DFT results

Formula; Space group; Functional; Result
BiOSe; I4/mmm; HSE06 hybrid DFT; "calculated least direct gap 1.28 eV; calculated band gap with spin-orbit coupling 0.86 eV; calculated least direct gap with spin-orbit coupling 0.99 eV"
Cr3Cl5F; Cmmm, no. 65; HSE06 hybrid DFT; calculated least direct gap 3.36 eV
C13H18BrClO3; P21; HSE06 hybrid DFT; "calculated least direct gap 5.47 eV; calculated band gap with spin-orbit coupling 5.42 eV"
Cs2TlCu2Cl7; I4/mmm, no. 139; HSE06 hybrid DFT; calculated least direct gap 1.52 eV